Simulation summary

1. Ir(SH)Se (P3m1): r2SCAN+rVV10 field gradient Vzz (S) 9.75 ×10²¹ V/m², field gradient's asymmetry (S) 0.00, quadrupole coupling size (S) 16.4 MHz, highest NQR line (S) 8.18 MHz
2. CuFe₅O₈ (F-43m): r2SCAN+U vibrational free energy (50 K) 63 meV/atom, vibrational free energy (100 K) 62 meV/atom, vibrational free energy (200 K) 54 meV/atom, vibrational free energy (298 K) 39 meV/atom, vibrational free energy (600 K) -46 meV/atom, vibrational free energy (1000 K) -214 meV/atom
3. TiIrGe (P-6m2): r2SCAN+SOC formation energy -0.75 eV per atom
4. Ag₂GeS₂Se₂Zn (Fmm2): PET-OMat-S (machine-learned potential) lowest optical phonon at the zone centre (negative if imaginary) 42.53 cm⁻¹
5. hexagonal tungsten mononitride (P-6m2): DFT (r2SCAN) density 16.13 g/cm³, energy above competing phases 326 meV/atom, cohesive energy 6.53 eV/atom, states at Fermi level 0.49 per eV per atom [measured: density = 15940 kg/m³ (hexagonal)]
6. garnet Y₃Al₅O₁₂, interstitial Ti diffusion, charge state +2, unpaired electrons: 2: hybrid DFT (HSE06) migration barrier (in all three dimensions) 0.84 eV
7. black phosphorus: DFT (LDA) lowest optical phonon at the zone centre (negative if imaginary) 91.13 cm⁻¹
8. B₂ClLuO₆Ra₂ (P2₁/m): DFT (r2SCAN) energy above hull 0.0 meV/atom, cohesive energy 6.30 eV/atom, density 6.57 g/cm³, formation energy with spin-orbit coupling -3.129 eV/atom
9. Hf2GeSi3 (Amm2): DFT (r2SCAN) volume 16.6 Å³ per atom
10. ordered Mg₀.₅Cd₀.₅Cl₂ (C2/m): DFT (r2SCAN) r2SCAN gap without the coupling 4.64 eV
11. CaHfIrO₆ (P-31c): DFT (r2SCAN) field gradient Vzz (Ca) -0.52 ×10²¹ V/m², field gradient's asymmetry (Ca) 0.17, quadrupole coupling size (Ca) 0.518 MHz, highest NQR line (Ca) 0.111 MHz, field gradient's asymmetry (Hf) 0.04
12. IrNi₂Rh (Pmm2): DFT (r2SCAN) mean Bader charge (Ni) 0.18 e, mean Bader charge (Rh) -0.08 e, mean Bader charge (Ir) -0.29 e
13. CoLa₄Pt (C2/c): DFT (r2SCAN) resistivity times mean free path along worst axis 35.7 ×10⁻¹⁶ Ω m²
14. Co₂Mo₃Ru₁₀Ta (I4/mmm), at a pressure of 7.5 GPa: DFT-PBEsol theoretical band gap 0.00 eV
15. Pd6Ag5Sn (P2/m): DFT (r2SCAN) electrons per atom (filled shells, Pd 4d) 9.5, band centre from the Fermi level (filled shells, Pd 4d) -2.37 eV, electrons per atom (filled shells, Ag 4d) 9.8, band centre from the Fermi level (filled shells, Ag 4d) -4.33 eV, electrons per atom (filled shells, Sn 5s) 1.4, band centre from the Fermi level (filled shells, Sn 5s) -8.06 eV
16. vanadium mononitride (I4₁md), calculated at 600 K: DFT (r2SCAN) frequency below which heat is carried in 100 nm grains (50%) 284 cm-1, frequency below which heat is carried in 100 nm grains (90%) 428 cm-1